{"compound": "Ti₆Bi₂P", "space_group": "P-62m", "method": "SCAN+rVV10", "unit cell volume [Å³]": 161.5, "number of atoms in the cell": 9}
{"compound": "LaAs2", "space_group": "Cc", "method": "r2SCAN+rVV10", "unit cell volume (Z = 16) [Å³]": 1208, "volume per atom [Å³]": 25.17}
{"compound": "Na2Be3S4", "space_group": "P-6m2", "method": "DFT-PBEsol", "unit cell volume [Å³]": 179.1, "number of formula units Z": 1}
{"compound": "CaMg₅Cu₂", "space_group": "Immm", "method": "DFT (LDA)", "unit cell volume [Å³]": 323.9, "number of formula units Z": 2}
{"compound": "SrRhPdP₂", "space_group": "I-4m2", "method": "DFT (r2SCAN)", "unit cell volume (10 atoms) [Å³]": 170.6, "volume per atom [Å³]": 17.06}
{"compound": "Ca₂RuN₂", "space_group": "I4/mmm", "method": "SCAN", "unit cell volume (Z = 2) [Å³]": 159.5, "volume per atom [Å³]": 15.95}
{"compound": "Sn₄P₃", "space_group": "R-3m", "method": "MACE-MPA-0 (machine-learned potential)", "unit cell volume (hexagonal axes) [Å³]": 496.7, "number of formula units Z": 3}
{"compound": "Mg₂Zn₂RuMo₅N₁₀", "space_group": "P6₃/mmc", "method": "DFT (r2SCAN)", "unit cell volume (40 atoms) [Å³]": 390.0, "volume per atom [Å³]": 9.750}
{"compound": "HgMg3S3Te", "space_group": "R3m", "method": "PET-OMat-S (machine-learned potential)", "unit cell volume (hexagonal axes, 24 atoms) [Å³]": 629.8}
{"compound": "Ti₃Ni", "space_group": "Pm-3n", "method": "DFT (LDA)", "unit cell volume [Å³]": 111.5, "number of atoms in the cell": 8}
{"compound": "K₂SbO₃F", "space_group": "I4mm", "method": "hybrid DFT (HSE06)", "unit cell volume (Z = 2) [Å³]": 211.2}
{"compound": "SnGe₃Se₂STe", "space_group": "Pm", "method": "r2SCAN+rVV10", "unit cell volume [Å³]": 203.1, "number of atoms in the cell": 8, "volume per atom [Å³]": 25.38}